First-principles data

| compound | symmetry | method | remark | result |
|---|---|---|---|---|
| orthorhombic MnFe₅Al₆ | Cmmm | GGA-PBEsol | - | cell volume 280.5 Å³; number of formula units Z 2 |
| ZnWO4 | C2/c | r2SCAN+rVV10 | - | cell volume 282.5 Å³; number of formula units Z 4 |
| tetragonal NbB₂ | I4₁/amd | MACE-MPA-0 (machine-learned potential) | - | cell volume 112.6 Å³; number of atoms in the cell 12; volume per atom 9.382 Å³ |
| monoclinic Ag₂In | Cm | PET-OMat-S (machine-learned potential) | - | cell volume (12 atoms) 236.8 Å³ |
| FePt2Ag | P4/mmm | LDA | - | cell volume 56.51 Å³; number of atoms in the cell 4 |
| rhombohedral Ac₂BiBr₂ | R-3m | vdW-DF3-opt2 | - | cell volume (hexagonal axes, Z = 3) 568.0 Å³; volume per atom 37.87 Å³ |
| hexagonal MoO₃ | P6/mmm | SevenNet-l3i5 (machine-learned potential) | - | cell volume (Z = 3) 186.5 Å³; volume per atom 15.54 Å³ |
| tetragonal ordered Mg₀.₅Zn₀.₅O | P4/mmm | PBEsol+D3(BJ) | - | cell volume 37.34 Å³; number of atoms in the cell 4 |
| hexagonal SrIn₂ | P6/mmm | GGA-PBEsol | doubtful: it relaxed to a cell whose proportions differ from the given one's by over 8% | cell volume 87.39 Å³; number of formula units Z 1 |
| L21 Co₂FeGe | - | r2SCAN+rVV10 | - | cell volume 183.8 Å³; number of atoms in the cell 16 |
| orthorhombic RaV₂O₆ | C222 | r²SCAN | - | cell volume (54 atoms) 891.0 Å³ |
| monoclinic Li₈GeO₃N₂ | C2 | r²SCAN | - | cell volume (28 atoms) 250.9 Å³ |
| hexagonal HoMn₆Ge₆ | P6/mmm | r²SCAN | - | cell volume (Z = 1) 188.5 Å³ |
| orthorhombic ordered CsYMg₀.₅Zn₀.₅Se₃ | Amm2 | PET-MAD-S 1.6 (machine-learned potential) | - | cell volume 748.7 Å³; number of atoms in the cell 24 |
| monoclinic HgZn₄S₄Te | Cm | Stillinger-Weber (force field) | - | cell volume 447.5 Å³; number of formula units Z 2 |
| tetragonal Y₄Ga₂O | I4/mmm | r²SCAN | - | cell volume (14 atoms) 323.0 Å³ |